PET-OMat-S (machine-learned potential) gives the ordered Hf0.8Zr0.2C(1 1 0) surface (No. 87) (10.3 Å film) a surface energy of 2.56 J/m2.